With PBEsol, we obtain for trigonal RuCuF$_{6}$ (P-31c) a cell volume of 194.8 Å³ and a number of atoms in the cell of 16.